Crystal; Symmetry; Theory; Result
GaSbO3; Pnma; HSE06+D3; total spin moment 0.00 μB/formula unit
Zn3CuBaP3; Cmc2_1; DFT (PBE); total magnetic moment 0.00 μB/formula unit
Ga3FeO6; Pm; r2SCAN meta-GGA; total magnetic moment 0.00 μB/formula unit
Al5Mg3BiLa12Se27; P1; r2SCAN meta-GGA; magnetic moment 0.00 μB per formula unit